According to r2SCAN, cubic WZn6 (#225) has a modulus of rigidity (G) of 58.2 GPa, a tensile modulus of 149 GPa, a Poisson's ratio ν of 0.28, a D_calc of 8.67 g/cm3, a bulk modulus −V(∂P/∂V) of 115 GPa and an A^U of 0.88.